First-principles data

NbMnB [Pmma, no. 51] was studied in r2SCAN meta-GGA, where its total magnetic moment equals 1.12 μB per formula unit.
Sc₂MnRh₃ [Cmmm, no. 65] was studied in r2SCAN meta-GGA, where its total magnetic moment equals 4.49 μB per formula unit.
Within r2SCANh, BaWO4 [P21/c] is found to have a total magnetic moment of 0.00 μB per formula unit.
La₂FeSi₃ [Fmmm, no. 69] was studied in r2SCAN meta-GGA, where its total magnetic moment equals 0.00 μB per formula unit.